Formula & Space group & Method & Remark & Result \\
\hline
Rb$_2$Zn(N$_3$)$_4$ & No. 29 & r2SCAN & - & bandgap pressure coefficient α$_P$ 4.6 meV/GPa; calculated dE_g/d ln V -0.07 eV; calculated dE_g^dir/d ln V 0.13 eV; K 15.2 GPa \\
SrPd4Sb12 & Im-3 & r²SCAN+rVV10 & metallic, and in good metals electrons carry most of the heat & ratio of bulk modulus to shear modulus 3.43; longitudinal acoustic velocity 3.83 km/s; S-wave velocity V$_S$ 1.76 km/s; Debye velocity 1.98 km/s; θ$_D$ 200 K; minimum lattice contribution to the thermal conductivity 0.47 W/m-K \\